Computed values

BaGd2Sc2O7 (P42/mnm) was studied in r2SCAN and HSE06, where its static relative permittivity equals 21.5. spinel hafnium(IV) nitride was studied in DFT-r2SCAN, where its static relative permittivity equals 51.6. In the lab, Hf3N4 (amorphous) shows a static permittivity of 30 (film, grown by atomic layer deposition). Zn5STe4 (Imm2) was studied in DFT-r2SCAN, where its static relative permittivity equals 10.5. Within r2SCAN and r2SCAN+rVV10, chalcopyrite MgSnAs₂ is found to have a static relative permittivity of 12.0. BaAl₂O₄ (barium aluminate) (Ama2) was studied in DFT-r2SCAN, where its static relative permittivity equals 9.8. Br6 Ca2 In1 Na1 (R3) was studied in DFT-PBEsol, where its static relative permittivity equals 9.0. S5 Se1 Sr2 (P1) was studied in DFT-r2SCAN (remark: doubtful), where its static relative permittivity equals 9.4. Within r2SCAN+U and HSE06, Mn2 O11 P3 (P-1) is found to have a static relative permittivity of 8.0. Ba4 Fe1 O8 Ru1 (Cmmm) was studied in r2SCAN+U and HSE06, where its static relative permittivity equals 28.6. Cd1 Mg2 O8 Pt2 Zn1 (Imm2) (-1% uniaxial strain along [010]) was studied in DFT-PBEsol (remark: doubtful), where its static relative permittivity equals 10.3. Rb₂S₃ (rubidium trisulfide) (Cmc2₁) was studied in r2SCAN and r2SCAN+rVV10, where its static relative permittivity equals 6.3. Within DFT-r2SCAN, B2 Ba1 O7 Sb2 (R32) is found to have a static relative permittivity of 13.4. Within DFT-r2SCAN, Ag₂PO₃F (silver monofluorophosphate) (C2/c) is found to have a static relative permittivity of 8.4. Within r2SCAN+U and HSE06, Co4Nb2O9 (P-3c1) is found to have a static relative permittivity of 18.1. Measurements on it find a static permittivity of 11 (ceramic, at microwave frequency). Ag2Bi2Al2S3Cl8 (P-62c) was studied in r2SCAN and r2SCAN+rVV10, where its static relative permittivity equals 8.8. Within DFT-r2SCAN, orthorhombic lutetium molybdate is found to have a static relative permittivity of 7.0.